{"compound": "Ca2ScPt4Si3", "space_group": "P-4m2", "method": "r2SCAN meta-GGA", "cell volume V (Z = 1) [Å³]": 183.3}
{"compound": "NiPtSi2", "space_group": "Pmn21", "method": "PET-OMat-S (machine-learned potential)", "cell volume V [Å³]": 110.6, "number of formula units Z": 2}
{"compound": "MgN2Zr", "space_group": "P3m1", "method": "r2SCAN meta-GGA", "conventional cell volume (Z = 1) [Å³]": 50.76}
{"compound": "CaMo6S4Se4", "space_group": "P1", "method": "r2SCAN meta-GGA", "volume of the conventional unit cell (Z = 1) [Å³]": 300.9, "volume per atom [Å³]": 20.06}
{"compound": "Bi8NbO48V7Zn16", "space_group": "P1", "method": "r2SCAN meta-GGA", "unit cell volume (Z = 1) [Å³]": 1046, "volume per atom [Å³]": 13.08}
{"compound": "BiLa3O6", "space_group": "Ia-3", "method": "r2SCAN meta-GGA", "volume of the conventional unit cell (Z = 8) [Å³]": 1449}
{"compound": "Cu2PbSe4Zn", "space_group": "I-4", "method": "DFT (PBEsol)", "cell volume V (16 atoms) [Å³]": 374.2}
{"compound": "Na2Zn11S12", "space_group": "P-3m1", "method": "r²SCAN+rVV10", "conventional cell volume [Å³]": 967.0, "number of formula units Z": 2, "volume per atom [Å³]": 19.34}